1. CsCl-type AlRu: DFT (PBEsol) mean linear thermal expansion coefficient at 300 K 7.861 10⁻⁶/K, mean Grüneisen parameter at 300 K 1.828, heat capacity at constant pressure at 300 K 45.84 J/(mol K), entropy at 298.15 K 50.82 J/(mol K)
2. Rh<sub>3</sub>CaB<sub>2</sub> (P6/mmm, #191): PBEsol, quasi-harmonic to first order, at constant pressure heat capacity at constant pressure at 300 K by PBEsol 128.4 J/(mol K)
3. In2GaP3 (I-4m2): PET-OMAD-S (machine-learned potential) lowest optical phonon at the zone centre (negative if imaginary) 63.15 cm⁻¹, mean linear thermal expansion coefficient at 300 K 4.121 10⁻⁶/K, mean Grüneisen parameter at 300 K 0.541, heat capacity at constant pressure at 300 K 135.00 J/(mol K), entropy at 298.15 K 184.74 J/(mol K)
4. NaCl-type YbTe: r²SCAN+rVV10, quasi-harmonic to first order, at constant pressure, with the electrons' part, if any heat capacity at constant pressure at 300 K by r2SCAN 50.8 J/(mol K)